- orthorhombic cesium gold tantalum sulfide (Cs₂AuTaS₄) (Fddd, No. 70): r2SCAN+rVV10 energy above hull (E_hull) 19 meV/atom, E_coh 4.45 eV/atom, crystal density 5.12 g cm⁻³, ΔHf (incl. SOC) -1.196 eV/atom
- monoclinic lithium rhodium hafnium oxide (Li₄RhHfO₆) (C2, No. 5): r2SCAN energy above hull (E_hull) 29 meV/atom, E_coh 5.20 eV/atom, crystal density 5.94 g cm⁻³, ΔHf (incl. SOC) -2.268 eV/atom
- monoclinic strontium titanium vanadium oxide (SrTiV₂O₈) (C2/m, No. 12): r2SCAN energy above hull (E_hull) 5 meV/atom, E_coh 6.17 eV/atom, crystal density 3.52 g cm⁻³
- orthorhombic cesium potassium molybdenum sulfide (CsK₂MoS₄) (Fmm2, No. 42): r2SCAN+rVV10 energy above hull (E_hull) 42 meV/atom, E_coh 3.78 eV/atom, crystal density 2.97 g cm⁻³
- triclinic C₆H₁₀N₂O₂ (P1̄, No. 2): r2SCAN+rVV10 energy above hull (E_hull) 115 meV/atom, E_coh 4.60 eV/atom, crystal density 1.49 g cm⁻³
- tetragonal barium bismuth oxide (Ba₄Bi₂O) (I4/mmm, No. 139): r2SCAN+rVV10 energy above hull (E_hull) 0.0 meV/atom, E_coh 4.13 eV/atom, crystal density 6.33 g cm⁻³, ΔHf (incl. SOC) -1.710 eV/atom
- triclinic C₁₂H₁₆Cl₂CuN₄O₈ (P1̄, No. 2): r2SCAN+rVV10 energy above hull (E_hull) 565 meV/atom, E_coh 4.30 eV/atom, crystal density 1.97 g cm⁻³
- Nb2Pd3S8 (Pbam): r2SCAN energy above hull (E_hull) 0.0 meV/atom, E_coh 4.58 eV/atom, crystal density 4.67 g cm⁻³
- orthorhombic MgNiGeO₄ (Imma, No. 74): r2SCAN+U energy above hull (E_hull) 0.0 meV/atom, crystal density 5.21 g cm⁻³
- rhombohedral sodium cadmium fluoride (NaCdF₃) (R3c, No. 161): r2SCAN energy above hull (E_hull) 20 meV/atom, E_coh 3.61 eV/atom, crystal density 4.50 g cm⁻³
- orthorhombic La₂Al₂GeS₈ (Cmc2₁, No. 36): r2SCAN energy above hull (E_hull) 0.0 meV/atom, E_coh 4.85 eV/atom, crystal density 3.70 g cm⁻³
- BaSeO3 (P21/m): r2SCAN energy above hull (E_hull) 0.0 meV/atom, E_coh 4.68 eV/atom, crystal density 5.02 g cm⁻³